Calculated properties

Calculations on rhombohedral magnesium hafnium nitride MgHfN₂ [R3̄m] (temperature: 300) with Boltzmann equation in r2SCAN+rVV10 yield an isotropically averaged lattice contribution to the thermal conductivity at 300 K (vdW-corrected r2SCAN) of 20.1 W m⁻¹ K⁻¹, a minimum over directions of the lattice thermal conductivity κ_l at 300 K from r2SCAN Boltzmann transport of 13.50 W m⁻¹ K⁻¹, a κ_ph anisotropy ratio (max/min, 300 K, r2SCAN-BTE) of 1.73, an average relative linewidth ⟨Γ/ω⟩ at 300 K from the r2SCAN phonon Boltzmann equation of 1.80 % and a ratio of coherence conductivity κ_c to total lattice thermal conductivity κ_L at 300 K (BTE with the r2SCAN functional) of 1.00 %.
With Boltzmann equation in r2SCAN+rVV10, we obtain for monoclinic MnSb₂Se₄ [C2/m] (remark: without scattering by spins) an isotropically averaged lattice contribution to the thermal conductivity at 300 K (vdW-corrected r2SCAN) of 1.35 W m⁻¹ K⁻¹.